DFT results

## WCo$_{7}$ [Fm$\bar{3}$m]
r2SCAN results
density of states at the Fermi energy: 0.90 per eV per atom

## Mg3Ag2In3 [R32]
r2SCAN results
avg. Bader vol. (Mg): 7.2 Å³
avg. Bader vol. (Ag): 28.4 Å³
avg. Bader vol. (In): 30.5 Å³

## K2NiF4-type Ca$_{2}$GeO$_{4}$
r²SCAN shifted to the HSE06 gap results
long-wavelength refractive index: 1.86
high-frequency dielectric constant: 3.45
refractive index at 589 nm: 1.88
optical anisotropy Δn in the long-wavelength limit: 0.027
Δn(589 nm): 0.029
V$_{d}$: 49

## VO$_{2}$ [Pbca]
r²SCAN+U results
electron effective mass: 1.10 m_0

## Mg$_{2}$Ni$_{5}$Si$_{4}$ [Fmmm]
r2SCAN results
ρλ along the worst axis: 31.2 ×10⁻¹⁶ Ω m²

## CdZnSe2 [I-42d], Eu on Cd's site
r²SCAN+rVV10 with HSE06 band edges results
number of unpaired electrons in the +1 charge state: 6
number of unpaired electrons in the 0 charge state: 7

## HfZrGe$_{2}$O$_{8}$ [I$\bar{4}$m2], 600 K
r2SCAN results
frequency at which the normalised accumulated lattice thermal conductivity for 100 nm crystallites reaches 50%: 94 1/cm
frequency at which the normalised accumulated lattice thermal conductivity for 100 nm crystallites reaches 90%: 357 1/cm

## RhAgTe$_{4}$ (100) [P2/m], film thickness 5.1 Å
r2SCAN results
remark: doubtful
work function φ: 4.95 eV

## CuAu-ordered CuAlSe$_{2}$, uniaxial strain ∥ [110]: +1.6%, transverse dimensions constant
HSE06+D3 results
mean nearest-neighbour distance: 2.463 Å
d$_{min}$(Cu–first shell): 2.463 Å
distance from Cu to its farthest first-shell neighbor: 2.792 Å

## Cs$_{2}$Ta$_{2}$Te$_{3}$S$_{3}$ [C2]
r²SCAN+rVV10 results
formation energy: -1.08 eV/atom

## SrFe$_{3}$(CO$_{3}$)$_{4}$ [R3]
r²SCAN+U results
average spin moment per Fe atom including induced moments: 4 μ_B

## RbBS$_{2}$ [R$\bar{3}$c], free carriers (electrons)
HSE06 with spin–orbit coupling results
600 K Seebeck coefficient when doped to 1e+18 carriers per cubic centimeter: -748 uV/K
600 K Seebeck coefficient when doped to 1e+19 carriers per cubic centimeter: -550 uV/K
600 K Seebeck coefficient when doped to 1e+20 carriers per cubic centimeter: -351 uV/K
600 K Seebeck coefficient when doped to 1e+21 carriers per cubic centimeter: -149 uV/K

## SrThN$_{2}$ [R$\bar{3}$m]
r2SCAN results
electron effective mass in the ab plane: 0.47 m_0
effective electron mass in the c direction: 0.43 m_0

## AsSeI [P2$_{1}$/c]
r²SCAN+D4 results
calculated smallest direct gap: 1.74 eV

## Ca$_{2}$AgAu$_{7}$ [P$\bar{4}$m2]
r2SCAN results
3d-projected local density of states at the Fermi level per eV per calcium atom: 0.36
4d-projected local density of states at the Fermi level per eV per silver atom: 0.068
5d-projected local density of states at the Fermi level per eV per gold atom: 0.088

## La2Fe3Si4 [Cmcm]
r2SCAN results
V/N: 17.8 Å^3/atom

## beta-SrCN$_{2}$ [R$\bar{3}$m], hole carriers
HSE06 with spin–orbit coupling results
max. power factor/τ (T = 300 K): 13 ×10¹⁰ W/(m K² s)
max. power factor/τ (T = 600 K): 42 ×10¹⁰ W/(m K² s)
max. power factor/τ (T = 900 K): 68 ×10¹⁰ W/(m K² s)

## C$_{10}$H$_{8}$O$_{3}$ [P$\bar{1}$]
r²SCAN+rVV10 results
B/G ratio: 2.55
longitudinal elastic wave velocity (v$_{l}$): 3.73 km/s
speed of sound (transverse waves): 1.89 km/s
average acoustic velocity: 2.12 km/s
Debye temperature θ$_{D}$: 304 K
minimum lattice thermal conductivity κ$_{min}$: 0.97 W/m-K

## Ca2InAlO5 [Cmc21]
HSE06 results
calculated bandgap: 4.68 eV

## V$_{5}$Ge [P4$_{2}$/mmc]
r²SCAN+rVV10 results
formation energy: -0.29 eV/atom

## V2CoOs [P4/mmm]
r2SCAN results
formation energy: -0.28 eV/atom

## BiOSe [I4/mmm]
DD-r²SCANH with spin-orbit coupling results
bandgap difference (lowest direct − fundamental, DD-r2SCANH): 0.08 eV

## Cs$_{2}$Cu$_{2}$GeBr$_{6}$ [C2/m]
r²SCAN with spin–orbit coupling results
valence-band spin-splitting energy: 0.00 meV
valence-band spin-splitting constant: 0.00 eV Å
energy separation of the spin-split conduction bands: 0.00 meV
conduction-band spin-splitting constant α: 0.00 eV Å

## LaTmS$_{3}$ [Pnma]
r2SCAN results
remark: 4f levels left out
energy above the hull (EAH): 0.0 meV atom⁻¹
mass density: 5.72 g/cm3